First-principles data

K2PdAs2 (space group Cmcm), holes in the valence band
functional: r2SCAN with spin–orbit coupling
remark: The undoped crystal's own electrons and holes change the coefficient by 10 μV/K or more up to 10¹⁸ per cm³ at 600 K and up to 10¹⁹ at 900 K, and the second set's often at heavier doping and lower temperature too. Those values hang on the gap, and on giving electrons and holes the same relaxation time. r2SCAN usually makes a gap too narrow. HSE06 gives these bands a gap of 1.53 eV
highest power factor over relaxation time (300 K): 24 ×10¹⁰ W/(m K² s)
highest power factor over relaxation time (600 K): 34 ×10¹⁰ W/(m K² s)
highest power factor over relaxation time (900 K): 40 ×10¹⁰ W/(m K² s)

Cs2PdI2Br4 (space group I4/mmm), holes in the valence band
functional: r2SCAN with spin–orbit coupling
remark: The undoped crystal's own electrons and holes change the coefficient by 10 μV/K or more up to 10¹⁹ per cm³ at 600 K and up to 10²⁰ at 900 K, and the second set's often at heavier doping and lower temperature too. Those values, of which some even have their sign reversed, hang on the gap, and on giving electrons and holes the same relaxation time. r2SCAN usually makes a gap too narrow. HSE06 gives these bands a gap of 1.02 eV
highest power factor over relaxation time (300 K): 7.0 ×10¹⁰ W/(m K² s)
highest power factor over relaxation time (600 K): 16 ×10¹⁰ W/(m K² s)
highest power factor over relaxation time (900 K): 23 ×10¹⁰ W/(m K² s)